Simulation summary

formula	space group	method	result
I6Li2RbSb	R-3, #148	r2SCAN+rVV10	mean atoms-in-molecules (AIM) charge on Rb 0.84 e; mean atoms-in-molecules (AIM) charge on Li 0.91 e; mean atoms-in-molecules (AIM) charge on Sb 1.09 e; mean atoms-in-molecules (AIM) charge on I -0.62 e
Cs2F12ScZn3	R-3m, #166	DFT (r2SCAN)	mean atoms-in-molecules (AIM) charge on Cs 0.95 e; mean atoms-in-molecules (AIM) charge on Zn 1.63 e; mean atoms-in-molecules (AIM) charge on Sc 2.25 e; mean atoms-in-molecules (AIM) charge on F -0.75 e
Br6CdTl2Zn	P1, #1	r2SCAN+rVV10	mean atoms-in-molecules (AIM) charge on Tl 0.71 e; mean atoms-in-molecules (AIM) charge on Cd 1.04 e; mean atoms-in-molecules (AIM) charge on Zn 1.02 e; mean atoms-in-molecules (AIM) charge on Br -0.58 e
GaHfIrPd	F-43m, #216	DFT (r2SCAN)	mean atoms-in-molecules (AIM) charge on Hf 1.81 e; mean atoms-in-molecules (AIM) charge on Ir -1.55 e; mean atoms-in-molecules (AIM) charge on Pd -0.70 e; mean atoms-in-molecules (AIM) charge on Ga 0.44 e
Ca2Au3Ga5	Cmc21	DFT (r2SCAN)	mean atoms-in-molecules (AIM) charge on Ca 1.40 e; mean atoms-in-molecules (AIM) charge on Au -1.25 e; mean atoms-in-molecules (AIM) charge on Ga 0.19 e
IrPt3Ge4	Pm	DFT (r2SCAN)	mean atoms-in-molecules (AIM) charge on Ir -0.63 e; mean atoms-in-molecules (AIM) charge on Pt -0.63 e; mean atoms-in-molecules (AIM) charge on Ge 0.63 e
CaCrF6In2	Pmmn, #59	r2SCAN+U	mean atoms-in-molecules (AIM) charge on Ca 1.68 e; mean atoms-in-molecules (AIM) charge on In 0.90 e; mean atoms-in-molecules (AIM) charge on Cr 1.59 e; mean atoms-in-molecules (AIM) charge on F -0.84 e
BiCu4Sr	F-43m, #216	DFT (r2SCAN)	mean atoms-in-molecules (AIM) charge on Sr 1.28 e; mean atoms-in-molecules (AIM) charge on Cu -0.24 e; mean atoms-in-molecules (AIM) charge on Bi -0.33 e
EuI2	P21/c	r2SCAN+rVV10	mean atoms-in-molecules (AIM) charge on Eu 1.48 e; mean atoms-in-molecules (AIM) charge on I -0.74 e
Al2Ni8Si	C2/m, #12	DFT (r2SCAN)	mean atoms-in-molecules (AIM) charge on Ni -0.55 e; mean atoms-in-molecules (AIM) charge on Al 2.00 e; mean atoms-in-molecules (AIM) charge on Si 0.39 e
FO7Sb5	C2/m, #12	r2SCAN+rVV10	mean atoms-in-molecules (AIM) charge on Sb 1.96 e; mean atoms-in-molecules (AIM) charge on O -1.29 e; mean atoms-in-molecules (AIM) charge on F -0.81 e
RbCu2ZrCl8	P-1	r2SCAN+U+rVV10	mean atoms-in-molecules (AIM) charge on Rb 0.89 e; mean atoms-in-molecules (AIM) charge on Cu 0.83 e; mean atoms-in-molecules (AIM) charge on Zr 2.45 e; mean atoms-in-molecules (AIM) charge on Cl -0.62 e
Cr6MgP4	P-6m2, #187	DFT (r2SCAN)	mean atoms-in-molecules (AIM) charge on Mg 1.65 e; mean atoms-in-molecules (AIM) charge on Cr 0.76 e; mean atoms-in-molecules (AIM) charge on P -1.55 e
Na3Sc3Te8Ti	R-3m, #166	r2SCAN+rVV10	mean atoms-in-molecules (AIM) charge on Na 0.85 e; mean atoms-in-molecules (AIM) charge on Sc 1.70 e; mean atoms-in-molecules (AIM) charge on Ti 1.59 e; mean atoms-in-molecules (AIM) charge on Te -1.15 e
IrNb6Ru	Pm-3, #200	DFT (r2SCAN)	mean atoms-in-molecules (AIM) charge on Nb 0.68 e; mean atoms-in-molecules (AIM) charge on Ru -1.79 e; mean atoms-in-molecules (AIM) charge on Ir -2.27 e
CoLa2Pt3Si4	P-4m2, #115	DFT (r2SCAN)	mean atoms-in-molecules (AIM) charge on La 1.61 e; mean atoms-in-molecules (AIM) charge on Co -0.15 e; mean atoms-in-molecules (AIM) charge on Pt -1.81 e; mean atoms-in-molecules (AIM) charge on Si 0.59 e